{"formula": "FeZn6", "sg": "Fm-3m, No. 225", "xc": "PBEsol+DMFT", "electronic heat capacity coefficient [mJ/(mol K²)]": 13.776}
{"formula": "Sc2CuGa9", "sg": "P4/mmm, No. 123", "xc": "r²SCAN", "distance to the convex hull [meV per atom]": 80, "cohesive energy per atom [eV per atom]": 3.41, "DOS at the Fermi level [per eV per atom]": 0.32, "band-structure Sommerfeld coefficient γ_band [mJ/(mol K²)]": 9.0, "theoretical density [g/cm^3]": 6.58}
{"formula": "gamma-dicalcium silicate (Ca2SiO4)", "sg": "Pnma, No. 62", "xc": "r2SCAN, quasi-harmonic to first order, at constant pressure, with the electrons' part, if any", "C_p(300 K) from r2SCAN [J/(mol K)]": 126.7, "measured": "heat capacity 126.8 J/(mol K) (γ, 298.15 K)"}
{"formula": "Ga8As7P", "sg": "F-43m, No. 216", "xc": "r²SCAN", "isochoric heat capacity C_V at T = 50 K [J/(mol K)]": 101, "isochoric heat capacity C_V at T = 100 K [J/(mol K)]": 226, "isochoric heat capacity C_V at T = 200 K [J/(mol K)]": 336, "isochoric heat capacity C_V at T = 298 K [J/(mol K)]": 368, "isochoric heat capacity C_V at T = 600 K [J/(mol K)]": 390, "isochoric heat capacity C_V at T = 1000 K [J/(mol K)]": 397}